InCdBr3 (Cmcm) was studied in r2SCAN+rVV10, where its calculated Eg (direct) equals 2.83 eV.